Simulation summary

With r2SCAN and r2SCAN+rVV10, we obtain for ZnGaAlTe4 (space group I-4) an ordinary refractive index of 2.871 and a refractive index for polarisation parallel to the c-axis of 2.887.

With r2SCAN meta-GGA, we obtain for ScMgRhGa (space group F-43m) a CIE L* of 68, an a* value of -2, a b* value of -1 and a C* (CIELAB color) of 2.

With r2SCAN+U, we obtain for cubic zinc nickel aluminum oxide ZnNiAl4O8 (space group No. 216) a total magnetic moment per atom of 0.0 μB/atom.

Calculations on tetragonal intermetallic ZrNbAl (space group No. 139) with WC yield a density of states within about 0.4 eV of the Fermi energy of 0.846 states/eV per atom.

With r2SCAN+rVV10, we obtain for KNaSnS3 (space group Cmcm) an energy above the hull (EAH) of 69 meV atom⁻¹, a cohesive energy E_c of 3.47 eV atom⁻¹, a density ρ of 2.87 g cm⁻³ and an energy of formation including the spin-orbit interaction of -1.007 eV atom⁻¹.

With r2SCAN+rVV10, we obtain for trigonal Pt3S2Se4 (space group No. 156) a wavenumber of the lowest-lying optical phonon at the Brillouin zone centre (negative if imaginary) of 25.98 1/cm.

With r2SCAN+U, we obtain for trigonal MnPtTeO6 (space group No. 163) (for T = 600 K) a median heat-carrier speed in the most thermally conductive direction of 2.4 km/s and a τ_median of heat carriers along the axis of largest κ of 7.2 ps.

Calculations on Y3PdN (space group Cmcm) with r2SCAN meta-GGA yield an incompressibility of 93 GPa.

With r2SCAN+rVV10, we obtain for Pnma NdBO3(101) on P63mc ZnO(10-10) a work of separation per unit area of 1.24 J m⁻², a shortest interatomic distance across the interface of 2.01 Å and an interface dipole potential step ΔV of -0.478 eV.

With HISS, we obtain for monoclinic intermetallic AuAg2 (space group No. 12) a density of states within about 0.4 eV of the Fermi energy of 0.212 states/eV per atom.

With optB88-vdW, we obtain for tetragonal intermetallic NbPtAl2 (space group No. 123) (uniaxially strained by +1.5% along [001]) a wavenumber of the lowest-lying optical phonon at the Brillouin zone centre (negative if imaginary) of 69.03 1/cm.

Calculations on rhombohedral KClF2 (space group No. 166) with DFT (PBEsol) (remark: without LO-TO splitting) yield a highest Γ-point phonon frequency of 462 1/cm.